Computed values

Formula & Symmetry & System & Functional & Remark & Result \\
\hline
Mg3HfTi5O3N6 & C2/m & - & DFT-r2SCAN & - & density 5.89 g/cc; E_compound − E_competing phases 55 meV per atom; E_coh per atom 6.24 eV per atom; density of states at the Fermi level 0.32 per eV per atom \\
a-Ta0.57Ge0.43O2.285 & - & - & r2SCAN+rVV10 & a learned potential made the glass & density 5.926 g/cc; Young modulus 68.296 GPa; average coordination number of the cations 4.968; average nearest-neighbor bond length 1.878 angstrom; ΔE_form -2.498 eV per atom \\
tetragonal Cr3NiN & P-4m2 & - & DFT-PBEsol & - & density 7.378 g/cc; nearest-neighbor distance averaged over all atoms 2.000 angstrom; unit cell dimension a 3.712 angstrom; cell parameter along the c axis 3.736 angstrom; Ni-site bond length averaged over the 12 nearest neighbours 2.631 angstrom \\
monoclinic SrMg3Zn & P2_1/m & - & DFT-r2SCAN & elastically unstable & density 2.90 g/cc \\
CoSnF6·6H2O & P-1 & - & r2SCAN+U+rVV10 & - & density 2.47 g/cc \\
NiRh2IrAl4 & R-3m & - & DFT-r2SCAN & - & density 9.00 g/cc \\
monoclinic Bi2MnHfS6 & P2_1/c & - & r2SCAN+rVV10 & - & density 6.12 g/cc; E_compound − E_competing phases 23 meV per atom; E_coh per atom 4.34 eV per atom \\
tetragonal ScTiGe & I4/mmm & non-spin-polarized & DFT-r2SCAN & - & density 4.94 g/cc; E_coh per atom 4.94 eV per atom; density of states at the Fermi level 1.185 per eV per atom \\
triclinic AgZn3InSe5 & P1 & - & DFT-PBEsol & - & density 5.584 g/cc; nearest-neighbor distance averaged over all atoms 2.463 angstrom; unit cell dimension a 6.706 angstrom; lattice constant b 7.064 angstrom; cell parameter along the c axis 10.80 angstrom; Se-site bond length averaged over the 4 nearest neighbours 2.508 angstrom \\
NbMo3Se6Te2 & P3m1 & - & r2SCAN+D3(BJ) & - & density 6.983 g/cc; nearest-neighbor distance averaged over all atoms 2.579 angstrom; unit cell dimension a 3.396 angstrom; cell parameter along the c axis 26.41 angstrom; Nb-site bond length averaged over the 6 nearest neighbours 2.666 angstrom \\
Fe0.64Mo0.13B0.23 metallic glass & - & - & DFT-r2SCAN & a learned potential made the glass & density 7.72 g/cc \\
trigonal Ca3MnAsF5 & P-3m1 & - & r2SCAN+U & - & density 3.57 g/cc \\
orthorhombic HfGaSi & Imma & - & DFT-r2SCAN & - & density 9.567 g/cc; nearest-neighbor distance averaged over all atoms 2.694 angstrom; unit cell dimension a 5.060 angstrom; lattice constant b 5.238 angstrom; cell parameter along the c axis 7.237 angstrom; Si-site bond length averaged over the 6 nearest neighbours 2.584 angstrom \\
orthorhombic aluminum arsenite (AlAsO3) & Pnma & - & r2SCAN+rVV10 & - & density 5.10 g/cc; E_compound − E_competing phases 217 meV per atom; E_coh per atom 5.18 eV per atom \\
Cu5NiSe8 & F-43m & - & DFT-r2SCAN & - & density 6.337 g/cc; nearest-neighbor distance averaged over all atoms 2.356 angstrom; unit cell dimension a 10.19 angstrom; average nearest-neighbor distance around Cu (CN = 4) 2.451 angstrom \\
hexagonal LiTaTe2 & P6_3/mmc & - & DFT-HSE06 & - & density 8.242 g/cc; nearest-neighbor distance averaged over all atoms 2.816 angstrom; unit cell dimension a 3.735 angstrom; cell parameter along the c axis 14.78 angstrom; Ta-site bond length averaged over the 6 nearest neighbours 2.791 angstrom \\